formula; space group; system; functional; remark; result
Fe2NiIr; Cmmm; -; r2SCAN; -; "unscreened plasma energy of free electrons 3.73 eV; least unscreened plasma energy over polarisations 2.78 eV; lowest plasmon 22.66 eV; plasmonic quality −ε1/ε2 at 633 nm 0.00; sunlight absorbed by an opaque piece 35 %; daylight through a 10 nm film 11 %"
ZnZrNb2O8; #3; hole carriers; r2SCAN + SOC; -; "Seebeck coefficient at 600 K (doping 1e+18 per cm³) 794 μV/K; Seebeck coefficient at 600 K (doping 1e+19 per cm³) 596 μV/K; Seebeck coefficient at 600 K (doping 1e+20 per cm³) 398 μV/K; Seebeck coefficient at 600 K (doping 1e+21 per cm³) 204 μV/K"
MoPd14Cu; #123; -; r2SCAN; -; volume 14.7 Å³ per atom
RhIn2; Cmc21; -1.5% uniaxial strain along [001]; MACE-MPA-0 (machine-learned potential); -; lowest optical phonon at the zone centre (negative if imaginary) 34.49 cm⁻¹
Mg4Nb2O9(0001)/SiO2(101) [I-42d]; -; -; r2SCAN+rVV10; -; "work of separation 1.12 J/m²; shortest distance across 1.64 Å; interface dipole -3.15 eV"
film of RuO2(100) on trigonal GeO2(10-11); -; -; r2SCAN+rVV10 with HSE06 band edges; this method failed a lab check: a barrier's change between two metals on one substrate; "electron barrier 2.13 eV; hole barrier 3.30 eV"
3R-InSe; -; -; r2SCAN+rVV10; -; "mean linear thermal expansion (1000 K) 10.5 ppm/K; mean linear thermal expansion (1300 K) 10.5 ppm/K"
AgMg2AlTe4; I-42m; at 300 K; r2SCAN+rVV10; -; "frequency below which heat is carried (50%) 24 cm-1; frequency below which heat is carried (90%) 71 cm-1"
CoRh3Ga2; #123; -; r2SCAN; -; "nearest neighbours (Rh–Ga) 2.55 Å; nearest neighbours (Co–Rh) 2.60 Å"
Ba2TiNbO6; P4/mmm; +3.38% shear strain between [100] and [001]; PBEsol; -; "density of states within about 0.2 eV of the Fermi level 0.204 states/eV per atom; energy relative to the unstrained cell 4.762 meV/atom; shear stress 3.461 GPa"
MgZn3S4; #215; -; r2SCAN; -; energy of formation -1.14 eV per atom
MoTeSe/MoSe2 van der Waals heterostructure; -; -; r2SCAN+rVV10 with HSE06 band edges; -; electron barrier from the lower sheet into the upper -0.333 eV
Zr4AuC2Sb; #187; -; r2SCAN; -; resistivity times mean free path along worst axis 22.0 ×10⁻¹⁶ Ω m²
K2TlNpCl6; #14; -; r2SCAN+rVV10 shifted to the HSE06 gap; -; "refractive index at long wavelengths 1.70; electronic permittivity 2.90; refractive index at 589 nm 1.73; birefringence at long wavelengths 0.029; birefringence at 589 nm 0.033; Abbe number 35"
Zn2SeO; P-4m2; -; HSE06; -; calculated band gap 1.46 eV
Cu6Zn3Sn3Se4S8; #8; point defect Cr_Cu; the study of a defect (r2SCAN, along one configuration coordinate); -; width of the defect's emission band at half its height, at 300 K 0.17 eV
film of Sn(101) on RbLuO2(0001); -; -; r2SCAN+rVV10 with HSE06 band edges; this method failed a lab check: a barrier's change between two metals on one substrate; "electron barrier 4.42 eV; hole barrier 0.754 eV"
Lu2Ru2O7; #227; -; r2SCAN; -; energy of formation -2.42 eV per atom
Pd2CuAgAu4; P4/mmm; -; r2SCAN; -; "interband ε2 (3 eV) 10; interband ε2 (5 eV) 4.7"
GeSiS4; #82; -; r2SCAN; -; "mean on site force constant (Ge) 257 N/m; mean on site force constant (Si) 305 N/m; mean on site force constant (S) 164 N/m"
CrNi2Pt9; #123; -; r2SCAN + SOC; -; "orbital moments (spins along c, Cr) 0.094 μB; orbital moments (spins along a, Cr) 0.101 μB"
YWN3; #15; point defect V_W; r2SCAN with HSE06 band edges; further charges may be stable; "transition level above valence band (+3/+2) 0.54 eV; transition level below conduction band (+3/+2) 2.84 eV; transition level above valence band (+2/0) 1.55 eV; transition level below conduction band (+2/0) 1.83 eV; transition level above valence band (0/-1) 2.53 eV; transition level below conduction band (0/-1) 0.84 eV"
α-Si3N4; -; point defect C_N; the study of a defect (r2SCAN, against HSE06's band edges); -; defect's formation energy in mid-gap, under the growth that favours it 1.27 eV
La3ONS2; #12; point defect P_S, 4i position, fractional coordinates 0.37, 0, 0.52; r2SCAN with HSE06 band edges; further charges may be stable; "transition level above valence band (+3/+2) 0.16 eV; transition level below conduction band (+3/+2) 2.77 eV; transition level above valence band (+2/+1) 0.59 eV; transition level below conduction band (+2/+1) 2.34 eV; transition level above valence band (+1/-1) 1.24 eV; transition level below conduction band (+1/-1) 1.69 eV"
GdPt2Si2; #129; -; r2SCAN; -; "electrons per atom (filled shells, Gd 5d) 2.2; band centre from the Fermi level (filled shells, Gd 5d) -3.02 eV; electrons per atom (filled shells, Gd 4f) 7.1; band centre from the Fermi level (filled shells, Gd 4f) -5.46 eV; electrons per atom (filled shells, Pt 5d) 8.9; band centre from the Fermi level (filled shells, Pt 5d) -4.55 eV"
BiAuO3; #57; at 300 kelvin; r2SCAN; -; "median speed (heat carriers along the best direction) 1.6 km/s; median lifetime (heat carriers along the best direction) 3.6 ps"
Ca2YSe3; #164; -; r2SCAN+rVV10, for the best-conducting or the mean polarisation; -; "photon energy at which transitions between bands give an ε2 of 1 for the best-conducting or the mean polarisation 0.92 eV; energy of the lowest plasmon for the best-conducting or the mean polarisation 1.73 eV"
Y2(CN2)3; #167; point defect V_N; r2SCAN with HSE06 band edges; -; "unpaired electrons (charge +1) 0.00; unpaired electrons (charge 0) 1; unpaired electrons (charge -1) 2; unpaired electrons (charge -2) 1; unpaired electrons (charge -3) 0.00"
AgCdInSe3; Cm; -; r2SCAN+rVV10; -; elastic constant (C46) -5.0 GPa
ZnBeSi2N4; I-4; at 600 K; r2SCAN; -; "lattice thermal conductivity 21 W/(m K); isotopically pure lattice thermal conductivity 22 W/(m K); lattice thermal conductivity in 100 nm grains 12 W/(m K); lattice thermal diffusivity 5.7 mm²/s; isochoric heat capacity 3.79 MJ/(m³ K); heat capacity weighted anharmonic linewidth percent of frequency 0.92"
FeSb3O6; #161; -; r2SCAN+U+rVV10; -; net moment 0.00 μB per atom
LaCdB5O10; P21/c; -; r2SCAN; -; "hole mass (normal to the bc plane) 8.7 m_e; hole mass (along b) 11 m_e; hole mass (along c) 15 m_e"